Computed values

Within HSE, a randomly mixed alloy of (VₓNb₁₋ₓ)₂O₅ (x = 0.625) (space group No. 15) is found to have a gaps to the conduction edge at other points (zone-boundary point k = (1, 0, 0)) of 3.00 eV, a gaps to the conduction edge at other points (near k = (0.75, 0, −0.37)) of 3.03 eV, a gaps to the conduction edge at other points (zone-boundary point k = (0.5, 0.5, 0)) of 3.33 eV, a gaps to the conduction edge at other points (near k = (0, 0.55, 0)) of 3.35 eV and a gaps to the conduction edge at other points (near k = (0.1, 0.45, 0.04)) of 3.36 eV.

Within HSE, a randomly mixed alloy of CuInₓAl₁₋ₓTe₂ (x = 0.1) (space group No. 122) is found to have a gaps to the conduction edge at other points (zone-boundary point k = (0.5, 0.5, 0)) of 2.24 eV and a gaps to the conduction edge at other points (near k = (0.06, 0, 1)) of 2.38 eV.